Computed values

monoclinic K₂Hf₃ZrO₉ [C2/m] / r²SCAN / conventional cell volume (Z = 4): 941.4 Å³
monoclinic Li₂TaNbO₆ [C2] / GGA-PBEsol / cell volume: 238.2 Å³ / number of atoms in the cell: 20
orthorhombic Ta₅Au [Cmmm] / r²SCAN / volume of the conventional unit cell: 213.2 Å³ / number of atoms in the cell: 12
rhombohedral WRu₃Si₄ [R3] / HISS / cell volume V (hexagonal axes, 24 atoms): 312.6 Å³ / volume per atom: 13.02 Å³
tetragonal ScNiC₂ [P4/nmm] / r²SCAN / unit cell volume: 81.28 Å³ / number of atoms in the cell: 8
monoclinic In₃GaAlAs₅ [Cm] / MACE-MPA-0 (machine-learned potential) / volume of the conventional unit cell: 542.6 Å³ / number of formula units Z: 2 / volume per atom: 27.13 Å³
tetragonal Ca₂TeSe [P4/mmm] / PBEsol+D3(BJ) / volume of the conventional unit cell: 109.2 Å³ / number of atoms in the cell: 4
orthorhombic TiNb₄B₆ [Cmmm] / r²SCAN / unit cell volume: 234.1 Å³ / number of atoms in the cell: 22